La₆As₅Te [C2/m]
functional: r2SCAN+rVV10
Im ε_inter at ħω = 3 eV: 8.2
Im ε_inter at ħω = 5 eV: 8.2

La2Ni [P-62m]
functional: DFT-r2SCAN
Im ε_inter at ħω = 3 eV: 15
Im ε_inter at ħω = 5 eV: 5.7

ZrTi2Se6 [C2/m]
functional: r2SCAN+rVV10
Im ε_inter at ħω = 0.5 eV: 3.1
Im ε_inter at ħω = 0.75 eV: 8.1
Im ε_inter at ħω = 1 eV: 8.6
Im ε_inter at ħω = 1.25 eV: 9.6
Im ε_inter at ħω = 1.5 eV: 19
Im ε_inter at ħω = 2 eV: 10

NiSnS [Pca2₁]
functional: DFT-r2SCAN
Im ε_inter at ħω = 3 eV: 18
Im ε_inter at ħω = 5 eV: 9.2

Hf₂Ti₃C₄ [C2/m]
functional: DFT-r2SCAN
Im ε_inter at ħω = 3 eV: 15
Im ε_inter at ħω = 5 eV: 9.7

AgBiSn₂S₄ [P2/m]
functional: DFT-r2SCAN
Im ε_inter at ħω = 3 eV: 14
Im ε_inter at ħω = 5 eV: 6.9

Rh₂Pt [Pnma]
functional: DFT-r2SCAN
Im ε_inter at ħω = 3 eV: 14
Im ε_inter at ħω = 5 eV: 4.2

ordered PtGe₀.₂₅Si₀.₇₅ [Pm]
functional: DFT-r2SCAN
Im ε_inter at ħω = 0.5 eV: 40
Im ε_inter at ħω = 0.75 eV: 17
Im ε_inter at ħω = 1 eV: 15
Im ε_inter at ħω = 1.25 eV: 13
Im ε_inter at ħω = 1.5 eV: 11
Im ε_inter at ħω = 2 eV: 14

YMg2Au4Al [R-3m]
functional: DFT-r2SCAN
Im ε_inter at ħω = 0.5 eV: 90
Im ε_inter at ħω = 0.75 eV: 46
Im ε_inter at ħω = 1 eV: 36
Im ε_inter at ħω = 1.25 eV: 35
Im ε_inter at ħω = 1.5 eV: 25
Im ε_inter at ħω = 2 eV: 18

ordered Zr₂In₀.₅Ga₀.₅ [P4/mcc]
functional: DFT-r2SCAN
Im ε_inter at ħω = 3 eV: 10
Im ε_inter at ħω = 5 eV: 9.2

Zr₁₀Sn₃Bi₃ [P6̄2m]
functional: DFT-r2SCAN
Im ε_inter at ħω = 0.5 eV: 57
Im ε_inter at ħω = 0.75 eV: 36
Im ε_inter at ħω = 1 eV: 25
Im ε_inter at ħω = 1.25 eV: 23
Im ε_inter at ħω = 1.5 eV: 26
Im ε_inter at ħω = 2 eV: 18

DyCuPb [P6₃mc]
functional: DFT-r2SCAN
Im ε_inter at ħω = 3 eV: 13
Im ε_inter at ħω = 5 eV: 9.7

MgHfNiIr [F-43m]
functional: DFT-r2SCAN
Im ε_inter at ħω = 3 eV: 9.1
Im ε_inter at ħω = 5 eV: 13

Sb₃Se₂ [R3̄m]
functional: r2SCAN+rVV10
Im ε_inter at ħω = 0.5 eV: 42
Im ε_inter at ħω = 0.75 eV: 15
Im ε_inter at ħω = 1 eV: 14
Im ε_inter at ħω = 1.25 eV: 14
Im ε_inter at ħω = 1.5 eV: 13
Im ε_inter at ħω = 2 eV: 26

YSc₃Ni₈ [P3m1]
functional: DFT-r2SCAN
Im ε_inter at ħω = 3 eV: 13
Im ε_inter at ħω = 5 eV: 7.8

LaPaPt₂Ge₂ [P3̄m1]
functional: DFT-r2SCAN
Im ε_inter at ħω = 0.5 eV: 71
Im ε_inter at ħω = 0.75 eV: 35
Im ε_inter at ħω = 1 eV: 28
Im ε_inter at ħω = 1.25 eV: 23
Im ε_inter at ħω = 1.5 eV: 17
Im ε_inter at ħω = 2 eV: 14

BaPd₄Ga₈ [I4/mmm]
functional: DFT-r2SCAN
Im ε_inter at ħω = 3 eV: 11
Im ε_inter at ħω = 5 eV: 8.8

CaIrCuGe₂ [I4̄m2]
functional: DFT-r2SCAN
Im ε_inter at ħω = 0.5 eV: 55
Im ε_inter at ħω = 0.75 eV: 46
Im ε_inter at ħω = 1 eV: 32
Im ε_inter at ħω = 1.25 eV: 18
Im ε_inter at ħω = 1.5 eV: 12
Im ε_inter at ħω = 2 eV: 6.1

Ti₂Nb₂VB₆ [Cmmm]
functional: DFT-r2SCAN
Im ε_inter at ħω = 3 eV: 15
Im ε_inter at ħω = 5 eV: 11

Pd₆Au₅Ge [Immm]
functional: DFT-r2SCAN
Im ε_inter at ħω = 3 eV: 9.4
Im ε_inter at ħω = 5 eV: 5.9

Ca₃Cu₄Si₄ [Immm]
functional: DFT-r2SCAN
Im ε_inter at ħω = 0.5 eV: 53
Im ε_inter at ħω = 0.75 eV: 31
Im ε_inter at ħω = 1 eV: 30
Im ε_inter at ħω = 1.25 eV: 18
Im ε_inter at ħω = 1.5 eV: 12
Im ε_inter at ħω = 2 eV: 8.6

Sc₄CCl₅ [C2/m]
functional: DFT-r2SCAN
Im ε_inter at ħω = 3 eV: 2.1
Im ε_inter at ħω = 5 eV: 3.0

La₂Cu₄ZnAl₃ [P4̄m2]
functional: DFT-r2SCAN
Im ε_inter at ħω = 3 eV: 8.5
Im ε_inter at ħω = 5 eV: 8.3

La2Rh2In3 [C2/m]
functional: DFT-r2SCAN
Im ε_inter at ħω = 0.5 eV: 62
Im ε_inter at ħω = 0.75 eV: 44
Im ε_inter at ħω = 1 eV: 25
Im ε_inter at ħω = 1.25 eV: 21
Im ε_inter at ħω = 1.5 eV: 19
Im ε_inter at ħω = 2 eV: 19